Simulation summary

Within r2SCAN+U+rVV10, C5H12MnN2O9 (P-1) is found to have a Curie Weiss temperature of -0.76 K.

Within r²SCAN, TcBa$_3$LiO$_6$ (#15) is found to have a Curie Weiss temperature of 30 K.

TiNa$_6$I$_8$ (#166) was studied in r2SCAN+U+rVV10, where its Curie Weiss temperature equals -0.86 K.

RuNaCsBr$_6$ (#5) was studied in r2SCAN+rVV10, where its Curie Weiss temperature equals -18 K.

Nb6FeIr (Pm-3) was studied in r²SCAN, where its Curie Weiss temperature equals -605 K and its magnon bandwidth equals 202 meV.

Ba2WF8 (C2/m) was studied in r2SCAN+U, where its Curie Weiss temperature equals -0.59 K.

Within r2SCAN+U+rVV10, VIn$_3$Na$_3$Cl$_8$ (#166) is found to have a Curie Weiss temperature of -1.7 K.

Within r²SCAN, GdP$_7$ (#14) is found to have a Curie Weiss temperature of -7.7 K.

MoBaF$_5$ (#19) was studied in r2SCAN+U, where its Curie Weiss temperature equals -0.66 K.

Within r²SCAN, RhCaSr$_2$O$_6$ (#14) is found to have a Curie Weiss temperature of -136 K.

Within r²SCAN, GdSiO (R-3m) is found to have a Curie Weiss temperature of -48 K.

MnCsP$_4$O$_{12}$ (#4) was studied in r2SCAN+U, where its Curie Weiss temperature equals -1.2 K.

Within r²SCAN, V4CrFe (P4/mmm) is found to have a Curie Weiss temperature of -2140 K.

Within r2SCAN+U+rVV10, AgCu5Cl12 (P-1) is found to have a Curie Weiss temperature of 30 K.

Within r2SCAN+U, RhNiSr$_2$O$_6$ (#14) is found to have a Curie Weiss temperature of 52 K.

CrTiF6 (I4/mmm) was studied in r2SCAN+U (remark: Some of its fitted couplings may be false, so none of these values can be relied on), where its Curie Weiss temperature equals -3.7 K.

CoCsPO$_4$ (#14) was studied in r2SCAN+U, where its Curie Weiss temperature equals -7.7 K.

FeSnWO6 (C2/c) was studied in r2SCAN+U, where its Curie Weiss temperature equals -4.6 K.

Within r2SCAN+U, argentojarosite (AgFe$_3$S$_2$O$_{14}$H$_6$) is found to have a Curie Weiss temperature of -429 K. Experiment gives AgFe3S2O14H6 (R-3m) a Curie-Weiss temperature of -803 K (jarosite).

Within r2SCAN+rVV10, MnHg$_3$Te$_4$ (#215) is found to have a Curie Weiss temperature of -128 K.

GaRhV (#189) was studied in r²SCAN (remark: The state that began with all its spins parallel has lost its moments, and lies 46 meV per spin above this order in r2SCAN, which is far less than parallel spins do in the model. So its spins don't follow the model, and none of these values can be relied on), where its Curie Weiss temperature equals -671 K.

Within r2SCAN+U, SnVO$_5$P (#2) is found to have a Curie Weiss temperature of 3.2 K.

Within r²SCAN, FeMoV$_6$ (#65) is found to have a Curie Weiss temperature of -622 K.

NbTiO$_4$ (#12) was studied in r2SCAN+U, where its Curie Weiss temperature equals -92 K.